{"compound": "CsCrS2", "space_group": "Immm", "method": "PET-OMat-S (machine-learned potential)", "remark": "doubtful: it relaxed to a cell whose proportions differ from the given one's by over 8%", "unit-cell volume (16 atoms) [Å³]": 477.9}
{"compound": "Zn2SeCl2", "space_group": "I-4m2", "method": "r2SCAN+D4", "unit-cell volume (30 atoms) [Å³]": 704.7}
{"compound": "PbSbAsO6", "space_group": "P312", "method": "DFT-LDA", "unit-cell volume [Å³]": 119.4, "number of atoms in the cell": 9}
{"compound": "alpha-tantalum hemicarbide", "method": "vdW-DF3-opt2", "unit-cell volume (3 atoms) [Å³]": 41.25, "volume per atom [Å³]": 13.75}
{"compound": "AuIrS4", "space_group": "P2/m", "method": "r2SCAN meta-GGA", "unit-cell volume [Å³]": 113.6, "number of formula units Z": 1, "volume per atom [Å³]": 18.94}
{"compound": "RbMgRhCl6", "space_group": "P312", "method": "PET-OMAD-S (machine-learned potential)", "unit-cell volume [Å³]": 247.2, "number of formula units Z": 1, "volume per atom [Å³]": 27.47}
{"compound": "MnCo7", "space_group": "P4/mmm", "method": "r2SCAN meta-GGA", "remark": "doubtful", "unit-cell volume (Z = 2) [Å³]": 178.3}
{"compound": "WO2", "space_group": "Fm-3m", "method": "DFT-LDA", "unit-cell volume [Å³]": 114.6, "number of formula units Z": 4}